Crystal  Symmetry  Functional  Result
TaTiC  P3m1  r2SCAN  conventional cell volume 40.29 Å³; number of atoms in the cell 3
C18H10Cl2N2O4  P21/c  r2SCAN+D3(BJ)  unit cell volume (Z = 2) 719.0 Å³
YTaO4  P21  CHGNet 0.3.0 (machine-learned potential)  cell volume 148.1 Å³; number of formula units Z 2; volume per atom 12.34 Å³
LaScGe  I4/mmm  r2SCAN  volume of the unit cell (Z = 4) 312.8 Å³; volume per atom 26.07 Å³
Na2BaSrP2  P-4m2  r2SCAN+D3(BJ)  unit cell volume 181.7 Å³; number of formula units Z 1
Gd3BiO4I4  Amm2  r2SCAN+rVV10  unit-cell volume (Z = 2) 579.8 Å³
CoPt3  P4/mmm  r2SCAN  unit cell volume 57.28 Å³; number of atoms in the cell 4
RhSnPb  Ima2  HSE06  unit cell volume 246.9 Å³; number of formula units Z 4; volume per atom 20.58 Å³
Ba3(PSe4)(PO4)  P-1  r2SCAN+rVV10  cell volume V (26 atoms) 585.8 Å³
W4Mo3  R-3m  r2SCAN  conventional cell volume (hexagonal axes, 21 atoms) 331.7 Å³
V2CGe  P63/mmc  r2SCAN+SOC  unit cell volume 93.88 Å³; number of formula units Z 2
SiAs2O7  P63/m  MACE-MPA-0 (machine-learned potential)  cell volume 271.0 Å³; number of formula units Z 2